rhombohedral Ga₂Al₅P₄Bi₃ [R3m]
functional: r²SCAN
conventional cell volume (hexagonal axes): 1050 Å³
number of formula units Z: 3

tetragonal Cu₂GaInSe₄ [I4̄]
functional: GGA-PBEsol
conventional cell volume (16 atoms): 365.0 Å³
volume per atom: 22.82 Å³

ErAu [Pm-3m]
functional: r²SCAN
unit-cell volume (2 atoms): 44.20 Å³

orthorhombic erbium oxyfluoride (ErOF) [Cmme]
functional: PBEsol+U
volume of the unit cell: 135.7 Å³
number of formula units Z: 4

Rb2LaYTe4 [P2/m]
functional: GGA-PBEsol
volume of the unit cell (Z = 1): 302.1 Å³

LaRhPb [P-62m]
functional: GGA-PBE
unit cell volume: 219.8 Å³
number of formula units Z: 3

MnP-type platinum silicide
functional: r²SCAN+rVV10
unit cell volume: 119.6 Å³
number of formula units Z: 4
volume per atom: 14.95 Å³

strontiofluorite (strontium fluoride)
functional: r²SCAN+U
unit-cell volume: 194.2 Å³
number of formula units Z: 4